When ZrCu2Cd (Fm-3m) is calculated with DFT-r2SCAN, the density is 8.58 g/cm³, the cohesive energy is 3.81 eV/atom and the states at Fermi level is 0.33 per eV per atom.

We ran r2SCAN+rVV10 on NdBi2O4Cl (P4/mmm) and found that its energy of formation is -2.24 eV per atom.

When monoclinic Na₂SnTeO₆ (P2₁/c, monoclinic) is calculated with DFT-r2SCAN, the density is 5.65 g/cm³, the energy above competing phases is 10 meV/atom and the cohesive energy is 4.11 eV/atom.

When monoclinic SnMoSe₄ (tin molybdenum selenide) (P2/m, monoclinic) is calculated with DFT (LDA) (remark: doubtful: it includes the strain energy of another functional's geometry), the energy of formation is -0.32 eV per atom.

We ran DFT-PBE on tetragonal CsMgAs (cesium magnesium arsenide) (P4/nmm, tetragonal) and found that its density is 3.98 g/cm³, its energy above competing phases is -131 meV/atom and its cohesive energy is 2.39 eV/atom.

We ran DFT-r2SCAN on tetragonal CaMnSi (calcium manganese silicide) (P4/nmm, tetragonal) and found that its density is 3.29 g/cm³, its energy above competing phases is -84 meV/atom and its cohesive energy is 3.85 eV/atom.

We ran DFT-r2SCAN on rhombohedral Eu₂Y₃P₄ (europium yttrium phosphide) (R3̄m, rhombohedral) and found that its density is 4.88 g/cm³, its energy above competing phases is 30 meV/atom, its cohesive energy is 4.96 eV/atom and its states at Fermi level is 0.52 per eV per atom.

When 2H-ZnS (-0.5% [0001] uniaxial strain) is calculated with PET-OMat-S (machine-learned potential), the lowest optical phonon at the zone centre (negative if imaginary) is 75.58 cm⁻¹.